{"compound": "Pd8Zr", "space_group": "I4/mmm", "method": "r2SCAN meta-GGA", "Drude plasma frequency [eV]": 4.87, "root mean square (RMS) electron velocity on the Fermi surface [×10⁵ m/s]": 4.18, "ρ_0λ product [×10⁻¹⁶ Ω m²]": 10.7, "ħω_p,min [eV]": 4.66, "maximum plasma frequency [eV]": 4.97, "figure of merit ρλ along the optimal transport axis [×10⁻¹⁶ Ω m²]": 10.4}
{"compound": "AlSc4N3(10-11) slab", "space_group": "P6_3/mmc", "method": "r2SCAN meta-GGA", "specific surface energy [J m-2]": 1.6}
{"compound": "Ca2PtZn3Ge4", "space_group": "P-4m2", "method": "r2SCAN meta-GGA", "average Bader volume of Ca [Å³]": 14.2, "average Bader volume of Pt [Å³]": 24.4, "average Bader volume of Zn [Å³]": 16.3, "average Bader volume of Ge [Å³]": 21.9}
{"compound": "SnAu2La2", "space_group": "P4/mbm", "method": "r2SCAN meta-GGA", "EFG V_zz (La) [×10²¹ V/m²]": 3.13, "η_Q(La)": 0.71, "abs(C_Q) for La [MHz]": 15.6, "highest nuclear quadrupole resonance frequency of lanthanum [MHz]": 3.16, "EFG V_zz (Sn) [×10²¹ V/m²]": 0.25, "η_Q(Sn)": 0.00}